Within r2SCAN, In12Ga6Bi intermetallic (P-1) is found to have a cell volume V of 479.9 Å³ and a number of formula units Z of 1. Within r2SCAN, neodymium lutetium scandium oxide (NdLuSc2O6) (Ibca) is found to have a cell volume V of 1096 Å³, a number of atoms in the cell of 80 and a volume per atom of 13.70 Å³. MgH2P2O5 (Pm) was studied in PBE, where its cell volume V (Z = 2) equals 445.4 Å³. Within r2SCAN, ScRh3Si7 (R-3c) is found to have a cell volume V (hexagonal axes) of 962.9 Å³, a number of formula units Z of 6 and a volume per atom of 14.59 Å³. Within r2SCAN+rVV10, lanthanum gold sulfide (LaAuS2) (P2_1/m) is found to have a cell volume V (8 atoms) of 221.1 Å³. Within PBEsol, hafnium tantalum carbide (Hf4TaC5) (I4/mmm) is found to have a cell volume V of 239.1 Å³ and a number of formula units Z of 2. Within PBE, sodium tin phosphide (NaSnP) (P6_3mc) is found to have a cell volume V (Z = 2) of 157.3 Å³. tantalum arsenide (TaAs) (P-62m) was studied in r2SCAN, where its cell volume V equals 119.4 Å³ and its number of atoms in the cell equals 6. Within r2SCAN, MnPd9Ag2 (P4/mmm) is found to have a cell volume V (12 atoms) of 183.0 Å³. bismuth magnesium vanadium oxide (BiMg2VO6) (Pnma) was studied in PBE, where its cell volume V equals 548.4 Å³ and its number of atoms in the cell equals 40. GeSi3C3Sn (P3m1) was studied in PBEsol, where its cell volume V (Z = 1) equals 111.1 Å³. Sc6Sn2O (P-3m1) was studied in r2SCAN, where its cell volume V equals 179.5 Å³ and its number of atoms in the cell equals 9. Within PET-OMAD-S (machine-learned potential), TiAl5 intermetallic (Cmmm) is found to have a cell volume V of 188.6 Å³, a number of formula units Z of 2 and a volume per atom of 15.71 Å³. theta-TaN (P-6m2) was studied in PBEsol, where its cell volume V equals 21.23 Å³ and its number of atoms in the cell equals 2. Within r2SCAN, calcium neptunium fluoride (Ca2NpF8) (I4/mmm) is found to have a cell volume V (Z = 2) of 328.5 Å³ and a volume per atom of 14.93 Å³. Within r2SCAN+U, thallium mercury uranium iodide (Tl2HgUI6) (P1) is found to have a cell volume V of 500.2 Å³ and a number of formula units Z of 1. Within r2SCAN, rocksalt YO is found to have a cell volume V of 110.3 Å³ and a number of formula units Z of 4. BiOF (P3m1) was studied in rVV10, where its cell volume V equals 50.89 Å³, its number of atoms in the cell equals 3 and its volume per atom equals 16.96 Å³. rubidium scandium bismuth sulfide (Rb2Sc2Bi2S) (I4/mmm) was studied in optPBE-vdW, where its cell volume V equals 469.9 Å³ and its number of atoms in the cell equals 14. C16H10ZnN4O2 (P-1) was studied in PET-OMAD-S+D3(BJ) (machine-learned potential) (remark: doubtful: it relaxed to a cell whose proportions differ from the given one's by over 8%), where its cell volume V (Z = 1) equals 314.8 Å³. lithium fluoride (LiF) was studied in r2SCAN, at 300 K with vibrations, where its cell volume V equals 66.24 Å³, its number of formula units Z equals 4 and its volume per atom equals 8.280 Å³. C12H10BiBr3N2 (P-1) was studied in r2SCAN+rVV10, where its cell volume V (Z = 2) equals 724.6 Å³. MnP-type PtGe was studied in r2SCAN, where its cell volume V (Z = 4) equals 131.4 Å³. Within PBE, HgSiN2 (P3m1) is found to have a cell volume V (Z = 1) of 50.68 Å³ and a volume per atom of 12.67 Å³.